DFT results

cubic Si(111) covered by rhombohedral CaCO3(0001)
functional: r2SCAN+rVV10 with HSE06 band edges
conduction band discontinuity ΔEc (positive if higher in CaCO3): 3.47 eV

tetragonal CuAlSe2(110) covered by cubic AlP(110)
functional: r2SCAN+rVV10
remark: this method missed its lab check
conduction band discontinuity ΔEc (positive if higher in AlP): -0.38 eV

cubic CdS(100) covered by cubic ZnTe(100), lattice match 2
functional: HSE06
remark: this method missed its lab check
conduction band discontinuity ΔEc (positive if higher in ZnTe): 1.37 eV

cubic GaP(100) covered by cubic GaAs(100), lattice match 2
functional: r2SCAN+rVV10 with dielectric-dependent hybrid r2SCAN band edges
remark: this method missed its lab check
conduction band discontinuity ΔEc (positive if higher in GaAs): -0.45 eV

F-43m GaAs(110) on F-43m AlAs(110)
functional: r2SCAN+rVV10 with dielectric-dependent hybrid r2SCAN band edges
remark: this method missed its lab check
conduction band discontinuity ΔEc (positive if higher in GaAs): -0.21 eV
experimental value: the interface of GaAs with AlAs: conduction band offset 0.29 eV (AlAs's edge is the higher, 300 K)

cubic C(111) covered by cubic Mg2Ge(111)
functional: r2SCAN+rVV10 with HSE06 band edges
conduction band discontinuity ΔEc (positive if higher in Mg2Ge): -3.81 eV

rhombohedral LaAlO3(01-12) covered by monoclinic Y2MoO6(100)
functional: r2SCAN+rVV10 with HSE06 band edges
conduction band discontinuity ΔEc (positive if higher in Y2MoO6): -1.89 eV